First-principles data

Crystal	Space group	Method	Result
BiO₆ScTi₂	R3, rhombohedral	DFT-PBE	volume of the conventional unit cell (hexagonal axes) 364.7 Å³; number of formula units Z 3
In₈NP₇	P3m1, trigonal	DFT-PBEsol	volume of the conventional unit cell (Z = 1) 381.4 Å³; volume per atom 23.84 Å³
V3Te4	P63/m	r2SCAN+rVV10	volume of the conventional unit cell 364.3 Å³; number of formula units Z 2; volume per atom 26.02 Å³
KO₈TeV₂	C2/m, monoclinic	DFT-r2SCAN	volume of the conventional unit cell 385.4 Å³; number of formula units Z 2; volume per atom 16.06 Å³
MgSn₃Sr₂Zn₄	P4̄m2, tetragonal	DFT-r2SCAN	volume of the conventional unit cell 237.2 Å³; number of atoms in the cell 10
Pt2Pd2GeSn	Pmmm	DFT-PBEsol	volume of the conventional unit cell 105.6 Å³; number of formula units Z 1
CTaV	P3m1, trigonal	DFT-PBEsol	volume of the conventional unit cell 36.56 Å³; number of atoms in the cell 3; volume per atom 12.19 Å³
BiSb3Te6	R3m	r2SCAN+rVV10	volume of the conventional unit cell (hexagonal axes, 30 atoms) 1007 Å³
rocksalt tin monotelluride	-	DFT-PBE	volume of the conventional unit cell 262.0 Å³; number of formula units Z 4
Y3Zr3SbAs5	Cm	PET-MAD-S 1.6 (machine-learned potential)	volume of the conventional unit cell (Z = 2) 551.8 Å³; volume per atom 22.99 Å³
Au5Sn	R32	DFT-HSE06	volume of the conventional unit cell (hexagonal axes) 331.3 Å³; number of atoms in the cell 18
TiMoSe2S2	P3m1	r2SCAN+rVV10	volume of the conventional unit cell 121.1 Å³; number of formula units Z 1; volume per atom 20.18 Å³
BaLaO₆V₂	P4/mmm, tetragonal	DFT-r2SCAN	volume of the conventional unit cell 120.1 Å³; number of formula units Z 1
CaTl2P2	P63/mmc	DFT-r2SCAN	volume of the conventional unit cell (10 atoms) 262.0 Å³
In5GaAlN7	R3m	DFT-PBEsol	volume of the conventional unit cell (hexagonal axes, Z = 3) 483.3 Å³
AlCuHg₂Se₄	Cm, monoclinic	DFT-PBEsol	volume of the conventional unit cell 399.0 Å³; number of formula units Z 2